Task: estimate the PET-OMAD-S (machine-learned potential) result for L21 ScPd$_{2}$Al.
Answer: lowest optical-branch frequency at the BZ center (negative for an imaginary mode) 95.64 cm^-1, mean linear expansion coefficient α at 300 K 14.19 ×10⁻⁶ K⁻¹, macroscopic Grüneisen parameter at 300 K 2.272, isobaric heat capacity C$_{p}$ at T = 300 K 96.68 J/(mol K) and standard entropy at 298.15 K 141.96 J/(mol K)